Within r2SCAN+rVV10, Rb2LiCrBr6 (P-3m1) (remark: doubtful) is found to have a me* of 1.38 m_0. Within r2SCAN, ordered Sn0.375Ge0.25Si0.375 (P3m1) (at 1.5 GPa) is found to have a lowest zone-center optical phonon frequency (negative if imaginary) of 34.91 cm-1. La2O2(SeO4) (C2/c) (600 K) was studied in r2SCAN, where its lattice contribution to the thermal conductivity equals 2.0 W/mK, its phonon thermal conductivity of the isotopically pure crystal equals 2.0 W/mK, its lattice thermal conductivity of a polycrystal with 100 nm grains equals 1.8 W/mK, its lattice thermal diffusivity equals 0.76 mm²/s, its isochoric heat capacity per unit volume equals 2.66 MJ/(m³ K) and its Cv-weighted anharmonic phonon linewidth as % of frequency equals 4.6. Within r2SCAN, TiAl (Pmma) is found to have an Al–Al nearest-neighbor distance of 2.77 Å and a Ti–Ti nearest-neighbor distance of 2.78 Å. Within r2SCAN+rVV10, AlPS4 (P-42c) (at 600 K) is found to have a lattice contribution to the thermal conductivity of 2.3 W/mK, a phonon thermal conductivity of the isotopically pure crystal of 2.3 W/mK, a lattice thermal conductivity of a polycrystal with 100 nm grains of 2.1 W/mK, a lattice thermal diffusivity of 1.4 mm²/s, an isochoric heat capacity per unit volume of 1.63 MJ/(m³ K) and a Cv-weighted anharmonic phonon linewidth as % of frequency of 5.0. La3Sc2 (R-3m) was studied in r2SCAN, where its principal EFG component Vzz at the Sc site equals 1.93 ×10²¹ V/m², its EFG asymmetry (Sc) equals 0.02, its absolute value of the nuclear quadrupole coupling constant of scandium equals 10.3 MHz and its highest-frequency Sc NQR line equals 2.20 MHz. SrMgAl3 (I-4m2) was studied in r2SCAN, where its volume equals 23.5 Å³/atom. Within r2SCAN, LiSc5Zr3N9 (Cm) is found to have a magnetic moment of 0.00 μB per atom. Within PET-OMAD-S (machine-learned potential), ScZr3O (Pm-3m) is found to have a longitudinal sound speed in the polycrystalline material of 5.465 km/s, a transverse acoustic velocity vT in polycrystalline form of 2.818 km/s and a Debye temperature derived from elastic moduli of 357.3 K. rock-salt NiO was studied in r2SCAN+U, with HSE06's ε∞, where its frequency of the highest optical mode at the Γ point (LO–TO splitting included) equals 593 cm-1. TiTaVO6 (P42nm) was studied in r2SCAN+U, where its mean phonon frequency ⟨ω⟩ for Ti atoms equals 282 cm-1, its mean phonon frequency ⟨ω⟩ for Ta atoms equals 153 cm-1, its mean phonon frequency ⟨ω⟩ for V atoms equals 286 cm-1 and its mean phonon frequency ⟨ω⟩ for O atoms equals 439 cm-1. Within MS2, WN (P63/mmc) is found to have an electronic density of states near the Fermi level (within about 0.2 eV) of 0.508 states/eV per atom. Within TM, RhPd (P-6m2) (constrained to the PtPd lattice) is found to have a magnetic moment of 0.53 μB per atom. Within r2SCAN, Pa2CoC2 (I4/mmm) is found to have a Co-projected spin moment magnitude from a calculation with spin-orbit coupling of 1.10 Bohr magnetons. SrMn2P2 (P-3m1) was studied in PBEsol, where its lowest zone-center optical phonon frequency (negative if imaginary) equals 139.8 cm-1. Within r2SCAN, La2GaAl2Si (P-6m2) is found to have a wavelength of the reflectance dip of 560 nm and a minimum reflectance of the dip of 48 %. MgSnO3 (R3c) (at 300 K) was studied in r2SCAN, where its lattice contribution to the thermal conductivity equals 18 W/mK, its phonon thermal conductivity of the isotopically pure crystal equals 18 W/mK, its lattice thermal conductivity of a polycrystal with 100 nm grains equals 8.9 W/mK, its lattice thermal diffusivity equals 6.5 mm²/s, its isochoric heat capacity per unit volume equals 2.77 MJ/(m³ K) and its Cv-weighted anharmonic phonon linewidth as % of frequency equals 1.0. As measured, MgSnO3 (phase not stated) has a thermal conductivity of 7.61 W/(m K) (317.3 K, bulk density 5.18 g/cm3, water absorption 0.26%). CaYNi2In4 (Amm2) was studied in r2SCAN, where its ε2^inter(3 eV) equals 15 and its ε2^inter(5 eV) equals 7.2. a-Al0.55Sr0.21Si0.15La0.09O1.47 was studied in a learned potential, where its mass density ρm equals 3.498 g cm⁻³, its number density of atoms equals 70.75 atoms/nm³ and its average coordination number of the cations equals 4.959. Within r2SCAN, La5In2Ge (Pbam) is found to have a worst-axis ρ0λ of 52.8 ×10⁻¹⁶ Ω m². Y4Ni2Ge4Bi (C2/m) was studied in r2SCAN, where its unscreened intraband plasma energy equals 2.46 eV, its minimum Drude plasma frequency over polarization directions equals 2.36 eV, its lowest bulk plasmon energy equals 15.26 eV, its total solar absorptance of an opaque surface equals 46 %, its visible light transmittance of a 10 nm film equals 27 % and its bandwidth of hyperbolic dispersion equals 0.00 eV. Within r2SCAN, DyTaO4 (C2/c) (600 K) is found to have a size of cubic forces relative to harmonic forces in per cent for classical thermal motion of 20, a Γ_4ph as a percentage of Γ_total for heat-carrying phonons of 10 and a percentage contribution of tunneling to thermal conductivity of 18. Within PBEsol, SiO2 (R32) (at 5 GPa) is found to have a lowest zone-center optical phonon frequency (negative if imaginary) of -81.51 cm-1. ordered Mg0.2Cd0.8O (I4/m) was studied in SevenNet-0 (machine-learned potential), where its K0 equals 136 GPa. MgW2Rh9 (P4/mmm) was studied in r2SCAN, where its density of states at the Fermi energy equals 0.63 per eV per atom. AgGaS2 (Pna21) (at 300 K) was studied in r2SCAN, where its heat-carrier mean free path (median) equals 30 nm, its median group speed of heat-conducting phonon modes equals 1.8 km/s and its median relaxation time τ of the heat carriers equals 16 ps. ReO3-type CaHfF6 was studied in HSE06, where its calculated minimum direct band gap equals 9.53 eV. CaLaPd4Sn2 (P-6m2) was studied in r2SCAN, where its worst-axis ρ0λ equals 17.5 ×10⁻¹⁶ Ω m². Within r2SCAN, Cu3WSbSe3 (R3m) is found to have a volume of 22.8 Å³/atom. Within r2SCAN+rVV10, Sn2TaNbTe4 (P-6m2) is found to have an ε2^inter(3 eV) of 12 and an ε2^inter(5 eV) of 11. Sr2ScGaO5 (Cmc21) was studied in r2SCAN, where its bulk modulus of elasticity equals 83.0 GPa. Within r2SCAN, Ca2Ti2SnO8 (C2/m) is found to have a me* of 2.80 m_0.